## amorphous Lu37Hf34Ti29 oxide
r²SCAN+rVV10 results
remark: a learned potential made the glass
harmonic phonon specific heat at 500 K: 0.373 J g⁻¹ K⁻¹
harmonic phonon specific heat at 600 K: 0.385 J g⁻¹ K⁻¹

## amorphous Te33.33O66.67 (at.%)
r²SCAN+rVV10 results
remark: a learned potential made the glass
harmonic phonon specific heat at 500 K: 0.425 J g⁻¹ K⁻¹
harmonic phonon specific heat at 600 K: 0.437 J g⁻¹ K⁻¹

## amorphous Fe61Co19Zr14B6 (at.%)
DFT-r2SCAN results
remark: a learned potential made the glass
harmonic phonon specific heat at 100 K: 0.234 J g⁻¹ K⁻¹
harmonic phonon specific heat at 150 K: 0.311 J g⁻¹ K⁻¹
harmonic phonon specific heat at 200 K: 0.351 J g⁻¹ K⁻¹
harmonic phonon specific heat at 250 K: 0.374 J g⁻¹ K⁻¹
harmonic phonon specific heat at 300 K: 0.388 J g⁻¹ K⁻¹
harmonic phonon specific heat at 400 K: 0.403 J g⁻¹ K⁻¹

## amorphous (Y2O3)0.379(HfO2)0.276(ZrO2)0.276(SiO2)0.069
r²SCAN+rVV10 results
remark: a learned potential made the glass
harmonic phonon specific heat at 100 K: 0.168 J g⁻¹ K⁻¹
harmonic phonon specific heat at 150 K: 0.255 J g⁻¹ K⁻¹
harmonic phonon specific heat at 200 K: 0.320 J g⁻¹ K⁻¹
harmonic phonon specific heat at 250 K: 0.367 J g⁻¹ K⁻¹
harmonic phonon specific heat at 300 K: 0.401 J g⁻¹ K⁻¹
harmonic phonon specific heat at 400 K: 0.443 J g⁻¹ K⁻¹

## amorphous (SnO2)0.6(MgO)0.24(GeO2)0.16
r²SCAN+rVV10 results
remark: a learned potential made the glass
harmonic phonon specific heat at 100 K: 0.172 J g⁻¹ K⁻¹
harmonic phonon specific heat at 150 K: 0.265 J g⁻¹ K⁻¹
harmonic phonon specific heat at 200 K: 0.339 J g⁻¹ K⁻¹
harmonic phonon specific heat at 250 K: 0.395 J g⁻¹ K⁻¹
harmonic phonon specific heat at 300 K: 0.437 J g⁻¹ K⁻¹
harmonic phonon specific heat at 400 K: 0.490 J g⁻¹ K⁻¹

## amorphous Al0.54Si0.46O0.709N0.681
r²SCAN+rVV10 results
remark: a learned potential made the glass
harmonic phonon specific heat at 500 K: 0.985 J g⁻¹ K⁻¹
harmonic phonon specific heat at 600 K: 1.05 J g⁻¹ K⁻¹

## amorphous (HfO2)0.397(SiO2)0.321(Al2O3)0.141(Y2O3)0.141
r²SCAN+rVV10 results
remark: a learned potential made the glass
harmonic phonon specific heat at 500 K: 0.510 J g⁻¹ K⁻¹
harmonic phonon specific heat at 600 K: 0.533 J g⁻¹ K⁻¹

## amorphous (HfO2)0.807(Al2O3)0.091(Ta2O5)0.045(ZrO2)0.057
r²SCAN+rVV10 results
remark: a learned potential made the glass
harmonic phonon specific heat at 500 K: 0.359 J g⁻¹ K⁻¹
harmonic phonon specific heat at 600 K: 0.372 J g⁻¹ K⁻¹

## amorphous Mo44B26Zn18Al12
DFT-r2SCAN results
remark: a learned potential made the glass
harmonic phonon specific heat at 100 K: 0.183 J g⁻¹ K⁻¹
harmonic phonon specific heat at 150 K: 0.253 J g⁻¹ K⁻¹
harmonic phonon specific heat at 200 K: 0.297 J g⁻¹ K⁻¹
harmonic phonon specific heat at 250 K: 0.327 J g⁻¹ K⁻¹
harmonic phonon specific heat at 300 K: 0.348 J g⁻¹ K⁻¹
harmonic phonon specific heat at 400 K: 0.372 J g⁻¹ K⁻¹

## amorphous Si56H29N15 (2.368 g/cm3)
r²SCAN+rVV10 results
remark: a learned potential made the glass
harmonic phonon specific heat at 500 K: 1.04 J g⁻¹ K⁻¹
harmonic phonon specific heat at 600 K: 1.11 J g⁻¹ K⁻¹

## amorphous (SiO2)0.824(B2O3)0.176
r²SCAN+rVV10 results
remark: a learned potential made the glass
harmonic phonon specific heat at 500 K: 1.02 J g⁻¹ K⁻¹
harmonic phonon specific heat at 600 K: 1.10 J g⁻¹ K⁻¹

## amorphous Sb22Te32Se24S22
r²SCAN+rVV10 results
remark: a learned potential made the glass
harmonic phonon specific heat at 100 K: 0.198 J g⁻¹ K⁻¹
harmonic phonon specific heat at 150 K: 0.228 J g⁻¹ K⁻¹
harmonic phonon specific heat at 200 K: 0.243 J g⁻¹ K⁻¹
harmonic phonon specific heat at 250 K: 0.251 J g⁻¹ K⁻¹
harmonic phonon specific heat at 300 K: 0.255 J g⁻¹ K⁻¹
harmonic phonon specific heat at 400 K: 0.260 J g⁻¹ K⁻¹